Simulation summary

DFT-r2SCAN run on Co₆FeGa [P6̄m2] finished: energy above hull = 152 meV/atom, cohesive energy = 4.46 eV/atom, states at Fermi level = 0.89 per eV per atom, unenhanced Sommerfeld coefficient = 16.88 mJ/(mol K²), density = 8.88 g/cm³
DFT-r2SCAN run on Al₂IrMn₂RhTi₂ [P4̄m2] finished: energy above hull = 25 meV/atom, cohesive energy = 5.15 eV/atom, states at Fermi level = 0.26 per eV per atom, unenhanced Sommerfeld coefficient = 4.88 mJ/(mol K²), density = 8.33 g/cm³, formation energy with spin-orbit coupling = -0.703 eV/atom
DFT-r2SCAN run on Ba2Cu5Ga4 [Fmmm] finished: energy above hull = 96 meV/atom, cohesive energy = 3.39 eV/atom, states at Fermi level = 0.41 per eV per atom, unenhanced Sommerfeld coefficient = 10.7 mJ/(mol K²), density = 6.59 g/cm³
DFT-r2SCAN run on NiPdScSi₃ [I4/mmm] finished: energy above hull = 3 meV/atom, cohesive energy = 5.16 eV/atom, states at Fermi level = 0.41 per eV per atom, unenhanced Sommerfeld coefficient = 5.88 mJ/(mol K²), density = 5.45 g/cm³
r²SCAN+rVV10 run on AcCl₄Eu [C2/c] finished: energy above hull = 112 meV/atom, cohesive energy = 4.54 eV/atom, states at Fermi level = 0.14 per eV per atom, unenhanced Sommerfeld coefficient = 1.92 mJ/(mol K²), density = 5.08 g/cm³, formation energy with spin-orbit coupling = -2.615 eV/atom
DFT-r2SCAN run on Ba4Bi3ZnO12 [Im-3m] finished: energy above hull = 0.0 meV/atom, cohesive energy = 4.51 eV/atom, states at Fermi level = 0.07 per eV per atom, unenhanced Sommerfeld coefficient = 3.2 mJ/(mol K²), density = 7.76 g/cm³, formation energy with spin-orbit coupling = -1.915 eV/atom
DFT-r2SCAN run on Cu₂Gd₂Tl [Cmmm] finished: energy above hull = 0.0 meV/atom, cohesive energy = 3.90 eV/atom, states at Fermi level = 0.69 per eV per atom, unenhanced Sommerfeld coefficient = 8.05 mJ/(mol K²), density = 9.75 g/cm³, formation energy with spin-orbit coupling = -0.341 eV/atom
DFT-r2SCAN run on Cu₂La₂Rh₅Sb [P4/mbm] finished: energy above hull = 40 meV/atom, cohesive energy = 5.08 eV/atom, states at Fermi level = 0.68 per eV per atom, unenhanced Sommerfeld coefficient = 16.0 mJ/(mol K²), density = 9.98 g/cm³, formation energy with spin-orbit coupling = -0.538 eV/atom
DFT-r2SCAN run on BaHSbZn [P4/nmm] finished: energy above hull = 129 meV/atom, cohesive energy = 2.79 eV/atom, states at Fermi level = 0.09 per eV per atom, unenhanced Sommerfeld coefficient = 0.84 mJ/(mol K²), density = 5.64 g/cm³, formation energy with spin-orbit coupling = -0.691 eV/atom
DFT-r2SCAN run on O₃RuSr [C222₁] finished: energy above hull = 27 meV/atom, cohesive energy = 5.35 eV/atom, states at Fermi level = 0.32 per eV per atom, unenhanced Sommerfeld coefficient = 3.80 mJ/(mol K²), density = 6.21 g/cm³; vs expt.: O3RuSr (Pnma): Sommerfeld coefficient = 33 mJ/(mol K²); O3RuSr (orthorhombic, Pnma): density = 6.484 g/cm³
DFT-r2SCAN run on Au₄GdY₃ [Pm] finished: energy above hull = 10 meV/atom, cohesive energy = 4.69 eV/atom, states at Fermi level = 0.75 per eV per atom, unenhanced Sommerfeld coefficient = 14.24 mJ/(mol K²), density = 10.49 g/cm³, formation energy with spin-orbit coupling = -0.968 eV/atom
DFT-r2SCAN run on Al₂AuLa₆ [P6̄2m] finished: energy above hull = 62 meV/atom, cohesive energy = 4.17 eV/atom, states at Fermi level = 1.19 per eV per atom, unenhanced Sommerfeld coefficient = 25.29 mJ/(mol K²), density = 6.47 g/cm³, formation energy with spin-orbit coupling = -0.377 eV/atom
DFT-r2SCAN run on AuCuSe₃ [Pnma] finished: energy above hull = 56 meV/atom, cohesive energy = 3.06 eV/atom, states at Fermi level = 0.33 per eV per atom, unenhanced Sommerfeld coefficient = 3.90 mJ/(mol K²), density = 7.17 g/cm³, formation energy with spin-orbit coupling = -0.084 eV/atom
DFT-r2SCAN run on antiperovskite Mn₃NPt [Pm3̄m] finished: energy above hull = 0.0 meV/atom, cohesive energy = 4.69 eV/atom, states at Fermi level = 0.35 per eV per atom, unenhanced Sommerfeld coefficient = 4.10 mJ/(mol K²), density = 9.77 g/cm³, formation energy with spin-orbit coupling = -0.650 eV/atom
DFT-r2SCAN run on Zr5NiSb9 [P4/n] finished: energy above hull = 28 meV/atom, cohesive energy = 4.37 eV/atom, states at Fermi level = 0.39 per eV per atom, unenhanced Sommerfeld coefficient = 13.8 mJ/(mol K²), density = 7.72 g/cm³, formation energy with spin-orbit coupling = -0.638 eV/atom
r²SCAN+rVV10 run on BeCeCsSe₄ [P2₁/m] finished: energy above hull = 57 meV/atom, cohesive energy = 4.23 eV/atom, states at Fermi level = 0.29 per eV per atom, unenhanced Sommerfeld coefficient = 4.83 mJ/(mol K²), density = 5.08 g/cm³